dielectric-dependent PBE0 predicts that a-Al₀.₈P₀.₂O₁.₇ on a Ge₇Sn substrate (remark: a learned potential made the glass; this method failed its lab check) has a calculated insulator band gap of 8.116 eV.